* NC–Si(NH)–O–Si–Br dimers at −1% strain: VASP (PBE, half hole) N 1s shift -0.71 eV, Si 2p shift of the left atom 1.56 eV, Si 2p shift of the right atom 1.54 eV